Simulation summary

Compound & Symmetry & Case & Theory & Remark & Result \\
\hline
MgCoSn2V3(PO4)6 & P1 & - & r2SCAN+U & - & hole eff. mass (6° from [11̄1̄]) 15 mₑ \\
Si₆CSn₂Ge₃ & C2, monoclinic & - & DFT-r2SCAN & - & minimum distance from Ge to its nearest neighbors 2.350 Å; longest Ge bond length in the first coordination shell 2.526 Å \\
AgZn4 & Immm & - & DFT-r2SCAN & - & incompressibility 94 GPa \\
La₄Si₂O₇S₃ & I4₁/amd, tetragonal & neutral Va_{S} defect, Wyckoff 4a, (x, y, z) = (0, 0.75, 0.12), S-rich chemical potentials & DFT-r2SCAN & - & formation enthalpy 4.8 eV \\
RbHgTlCl₆ & P312, trigonal & - & DFT-HSE06 & - & incompressibility 15 GPa \\
hexagonal barium bromide & P6̄2m, hexagonal & holes & r2SCAN + SOC & - & absolute Seebeck coefficient S(T = 900 K) at doping level N = 1e+18 cm⁻³ 768 μV/K; absolute Seebeck coefficient S(T = 900 K) at doping level N = 1e+19 cm⁻³ 569 μV/K; absolute Seebeck coefficient S(T = 900 K) at doping level N = 1e+20 cm⁻³ 371 μV/K; absolute Seebeck coefficient S(T = 900 K) at doping level N = 1e+21 cm⁻³ 176 μV/K \\
Y₃Ag₂Al₇ & R3̄m, rhombohedral & - & DFT-r2SCAN & - & Y RMS displacement per axis at 0 K 0.039 Å; Ag RMS displacement per axis at 0 K 0.041 Å; Al RMS displacement per axis at 0 K 0.052 Å \\
Ca3MgSc3Se8 & R-3m & - & DFT-r2SCAN & - & principal EFG component Vzz at the Ca site 0.70 ×10²¹ V/m²; EFG asymmetry (Ca) 0.67; magnitude of e²qQ/h at the Ca site 0.686 MHz; highest nuclear quadrupole resonance frequency of calcium 0.140 MHz; principal EFG component Vzz at the Mg site 0.01 ×10²¹ V/m²; principal EFG component Vzz at the Sc site 1.15 ×10²¹ V/m² \\
RuSn₆Bi₂ & P6̄2m, hexagonal & - & r2SCAN+rVV10 & - & magnitude of e²qQ/h at the Bi site 248 MHz; highest nuclear quadrupole resonance frequency of bismuth 41.4 MHz \\
C₂₄H₂₈B₂N₄Ni & P1̄, triclinic & - & r2SCAN+rVV10 & - & principal EFG component Vzz at the Ni site -15.8 ×10²¹ V/m²; EFG asymmetry (Ni) 0.07; magnitude of e²qQ/h at the Ni site 62.0 MHz; highest nuclear quadrupole resonance frequency of nickel 31.0 MHz; principal EFG component Vzz at the B site -0.49 ×10²¹ V/m²; EFG asymmetry (B) 0.98 \\
Ca₆RhBi₂ & P6̄2m, hexagonal & - & r2SCAN+rVV10 & - & magnetization 0.076 T; P(EF) -62 % \\
clinopyroxene MgGeO3 & C2/c & - & DFT-r2SCAN & - & fixed-lattice el-ph contribution to dE_g/dT at 300 K -0.75 meV/K; fixed-lattice el-ph contribution to ΔEg(ZPR) -543 meV; electron-phonon renormalization of the band gap at 300 K (fixed lattice) -653 meV \\
ZnSnSbAs & Cc & electrons & HSE06 + SOC & - & (PF/τ)_max (300 K, abs(S) ≥ 100 μV/K) 0.75 ×10¹⁰ W/(m K² s); (PF/τ)_max (600 K, abs(S) ≥ 100 μV/K) 29 ×10¹⁰ W/(m K² s) \\
MnV2O4 & Fd-3m & - & vdW-DF3-opt2 & - & shear modulus (isotropic average) 42.3 GPa; E (polycrystalline average) 117 GPa; Poisson coefficient ν in the isotropic approximation 0.387; elastic modulus C11 229 GPa; elastic modulus C12 146 GPa; elastic modulus C13 146 GPa \\
Cd₂PaNpO₈ & Cmmm, orthorhombic & - & DFT-r2SCAN & - & conduction-band effective mass along b 35 mₑ \\
HfSnPtS₆ & P312, trigonal & sheet, 1-layer & r2SCAN+rVV10+SOC & - & cleavage energy Ecl 0.3 J m⁻² \\
Rb2CuTaSe4 & Fddd & Ta vacancy & r2SCAN+rVV10 with HSE06 band edges & further charges may be stable & (-3/-2) charge transition level above the VBM 2.82 eV; (-3/-2) charge transition level below the CBM 0.09 eV \\
La₃Sb₅O₁₂ & I4̄3m, cubic & - & DFT-r2SCAN & - & vibrational free energy F_vib at T = 50 K 53 meV atom⁻¹; vibrational free energy F_vib at T = 100 K 50 meV atom⁻¹; vibrational free energy F_vib at T = 200 K 37 meV atom⁻¹; vibrational free energy F_vib at T = 298 K 15 meV atom⁻¹; vibrational free energy F_vib at T = 600 K -91 meV atom⁻¹; vibrational free energy F_vib at T = 1000 K -288 meV atom⁻¹ \\
Ti₂NbTe & P4/mmm, tetragonal & - & DFT-r2SCAN & - & interband ε2 averaged over 800–2500 nm 39 \\
LaPtAlSi₂ & I4mm, tetragonal & - & DFT-r2SCAN & - & Drude plasma frequency 4.71 eV; rms band velocity at the Fermi level 6.77 ×10⁵ m/s; electrical resistivity times electron MFP 16.4 ×10⁻¹⁶ Ω m²; minimum plasma frequency 3.71 eV; largest principal plasma frequency 5.13 eV; resistivity × MFP along the best axis 13.9 ×10⁻¹⁶ Ω m² \\
SnWMoTe₆ & Cm, monoclinic & - & r2SCAN+rVV10 & - & E_form 0.0 eV per atom \\
GeAs2O4 & P21/c & interstitial H, in the growth that favours it most & r2SCAN with HSE06 band edges & further charges may be stable & formation energy (charge +1, Fermi level at VBM) -0.27 eV; formation energy (charge 0, Fermi level at VBM) 2.33 eV; formation energy (charge -1, Fermi level at VBM) 3.42 eV \\
Hf₇ZrO₁₆ & P1, triclinic & - & DFT-r2SCAN & - & ⟨ε_static⟩ 21.5; average polar phonon energy 77 meV; average phonon energy 46 meV \\
Ca₂Au₃ & P4/mbm, tetragonal & - & DFT-r2SCAN & - & principal EFG component Vzz at the Ca site 1.95 ×10²¹ V/m²; EFG asymmetry (Ca) 0.24; magnitude of e²qQ/h at the Ca site 1.92 MHz; highest nuclear quadrupole resonance frequency of calcium 0.410 MHz \\